Calculated properties

* Y4PS2 (C2/m, no. 12): DFT (r2SCAN) bulk modulus B 76 GPa